compound & space group & theory & volume of the unit cell (hexagonal axes) [Å³] & number of formula units Z \\
\hline
CoAl4 & R-3m, rhombohedral & r2SCAN+rVV10 & 215.3 & 3 \\